| compound | symmetry | case | method | result |
|---|---|---|---|---|
| (100) TiTaW4 surface | No. 65 | 8.9 Å thick film | HSE06 | work function Φ 4.81 eV |
| BaAu2P4 | Fddd | neutral P vacancy, P-rich | r2SCAN | defect formation energy 1.74 eV |
| Ni-diopside (CaNiSi2O6) | - | temp. 600 K | r2SCAN+U | phonon frequency below which 50% of the heat is carried 93 cm⁻¹; phonon frequency below which 90% of the heat is carried 366 cm⁻¹ |
| BaMgCu2 | R-3m | on the lattice of BaMgAu2 | r2SCAN | electronic density of states near the Fermi level (within about 0.2 eV) 0.538 states/eV per atom; mean Fermi speed 5.749 10⁵ m/s; orientationally averaged unscreened plasma frequency 4.708 eV; ħω_p,ab 5.253 eV; ħω_p,c 3.365 eV; product of resistivity and electron mean free path, averaged over directions 15.46 10⁻¹⁶ Ω m² |